Computed values

## Ni1 Pt3 (P4/mmm, #123)
r²SCAN results
magnetic moment: 2.02 μB/formula unit

## Ba2 O6 Ru1 Ta1 (P4/mmm, #123)
revTPSS results
remark: another spin order may be lower
magnetic moment: 1.13 μB/formula unit

## Ce1 Cl6 In2 Na1 (C2/m, #12)
r²SCAN+U results
magnetic moment: 1.0 μB/formula unit

## Gd2 In3 Yb1 (P-3m1, #164)
HSE03 results
remark: another spin order may be lower
magnetic moment: 14.76 μB/formula unit

## ThNF (P-3m1)
r²SCAN+rVV10 results
magnetic moment: 0.00 μB/formula unit

## Fe2PtCu8 (C2/m)
LDA results
remark: another spin order may be lower
magnetic moment: 5.44 μB/formula unit

## Ag1 Br1 Cu1 I1 (P6$_{3}$mc, #186)
r²SCAN+rVV10 results
magnetic moment: 0.00 μB/formula unit

## Hf12 O32 Sr4 Ta1 Tl1 (P-1, #2)
HSE results
magnetic moment: 0.00 μB/formula unit

## Mo3CS3 (P63/m)
GGA-PBE results
magnetic moment: 0.00 μB/formula unit

## Cu1 Mn1 Pt1 (P3m1, #156)
revPBE results
remark: not the ground state
magnetic moment: 3.73 μB/formula unit

## layered lithium cobalt oxide (R-3m, #166)
r²SCAN+U results
magnetic moment: 0.00 μB/formula unit

## 1T-NiTe2 (P-3m1)
AM05 results
magnetic moment: 0.00 μB/formula unit

## In3Hf4Ta3O20 (P21)
r²SCANh results
magnetic moment: 0.00 μB/formula unit

## Ni1 Rh1 Sb2 Te2 (P-1, #2)
GGA-PBEsol results
magnetic moment: 0.00 μB/formula unit

## BaMnGe (P4/nmm)
WC results
remark: other calculations of this phase find no net moment
magnetic moment: 2.27 μB/formula unit

## Fe3 Mn1 Pd2 Pt2 (Pmmm, #47)
GGA-PBEsol results
remark: another spin order may be lower
magnetic moment: 13.20 μB/formula unit

## Mn7 Mo8 O48 Sr16 Zr1 (P-1, #2)
r²SCAN+U results
magnetic moment: 7.00 μB/formula unit

## O6 Te1 Y2 (P4$_{2}$/mnm, #136)
HSE results
magnetic moment: 0.00 μB/formula unit

## NaMgNdHg (F-43m)
MS2 results
remark: not the ground state
magnetic moment: 4.30 μB/formula unit

## Hg1 Mn2 Te2 (I4/mmm, #139)
r²SCAN+rVV10 results
magnetic moment: 0.00 μB/formula unit

## Sb1 Sc1 Y1 (I4/mmm, #139)
r²SCAN+rVV10 results
magnetic moment: 1.37 μB/formula unit

## Co1 Fe1 (Cmmm, #65)
GGA-PBEsol results
magnetic moment: 4.34 μB/formula unit

## Co2 La1 Si4 Y1 (Pm, #6)
r²SCAN results
magnetic moment: 1.31 μB/formula unit

## Co1 Ge1 Mn1 (P6$_{3}$/mmc, #194)
LDA results
magnetic moment: 2.71 μB/formula unit